Simulation summary

When Al on Zn's site in ZnZrNb2O8 (space group P2) is calculated with r2SCAN with HSE06 band edges (remark: further charges may be stable), the emission width at 300 K (hole capture at charge 0) is 0.63 eV.
We ran r2SCAN+rVV10 on GeF4 (space group I4/mmm) and found that its field gradient Vzz (Ge) is -21.6 ×10²¹ V/m², its field gradient's asymmetry (Ge) is 0.00, its quadrupole coupling size (Ge) is 102 MHz and its highest NQR line (Ge) is 17.1 MHz.